Calculations on Ba3SrCa2Te6 [C2/m] with r²SCAN+rVV10 yield a specific heat cv at 298 K of 0.218 J/g·K. With r²SCAN+rVV10, we obtain for triclinic Cl5O4Re2 [P1, No. 1] a specific heat cv at 298 K of 0.367 J/g·K. With r2SCAN, we obtain for AgMgZnF6 [C2/c] a specific heat cv at 298 K of 0.616 J/g·K. Calculations on monoclinic samarium zirconium fluoride SmZrF7 [P21, No. 4] with r2SCAN yield a specific heat cv at 298 K of 0.513 J/g·K. Calculations on ZnGa2SeS3 [P1] with r2SCAN yield a specific heat cv at 298 K of 0.415 J/g·K. With r2SCAN, we obtain for orthorhombic magnesium selenide MgSe2 [Pnnm, No. 58] a specific heat cv at 298 K of 0.385 J/g·K. Calculations on cubic potassium magnesium hydride KMgH3 [Pm-3m, No. 221] with r2SCAN yield a specific heat cv at 298 K of 1.05 J/g·K. With r²SCAN+U, we obtain for cubic lithium iron chromium oxide LiFeCr4O8 [F-43m, No. 216] a specific heat cv at 298 K of 0.622 J/g·K. With r²SCAN+U, we obtain for rhombohedral calcium tantalum tungsten oxide Ca2TaWO6 [R3, No. 146] a specific heat cv at 298 K of 0.366 J/g·K. With r2SCAN, we obtain for AlSnO3 [P-31m] a specific heat cv at 298 K of 0.453 J/g·K. With r2SCAN, we obtain for BaB4O7 [Pmn21] a specific heat cv at 298 K of 0.535 J/g·K. With r2SCAN, we obtain for strontianite (SrCO3) [Pnma] a specific heat cv at 298 K of 0.550 J/g·K. With r²SCAN+U, we obtain for weberite-type F7InNa2Ni [Pnma, No. 62] a specific heat cv at 298 K of 0.673 J/g·K. With r2SCAN, we obtain for triclinic H3O6P2Rb [P-1, No. 2] a specific heat cv at 298 K of 0.666 J/g·K. With r²SCAN+rVV10, we obtain for orthorhombic cesium neodymium mercury selenide CsNdHgSe3 [Cmcm, No. 63] a specific heat cv at 298 K of 0.204 J/g·K. With r2SCAN, we obtain for La(CN2)Br [P21/m] a specific heat cv at 298 K of 0.361 J/g·K. Calculations on orthorhombic barium aluminum oxide BaAl4O7 [Pmn21, No. 31] with r2SCAN yield a specific heat cv at 298 K of 0.562 J/g·K. Calculations on InGaN2 [Pmc21] with r2SCAN yield a specific heat cv at 298 K of 0.349 J/g·K. With r²SCAN+rVV10, we obtain for DyAgTe2 [P-421m] a specific heat cv at 298 K of 0.186 J/g·K. Calculations on rhombohedral scandium vanadium oxide Sc3VO6 [R-3, No. 148] with r²SCAN+U yield a specific heat cv at 298 K of 0.671 J/g·K. Calculations on orthorhombic intermetallic BaSrMgBi2 [Cmc21, No. 36] with r²SCAN+rVV10 yield a specific heat cv at 298 K of 0.182 J/g·K. With r²SCAN+rVV10, we obtain for triclinic CuF12Sb2 [P-1, No. 2] a specific heat cv at 298 K of 0.564 J/g·K. With r2SCAN, we obtain for alpha-N5P3 [C2/c, No. 15] a specific heat cv at 298 K of 0.658 J/g·K. Calculations on ThB4O8 [C2/c] with r2SCAN yield a specific heat cv at 298 K of 0.418 J/g·K.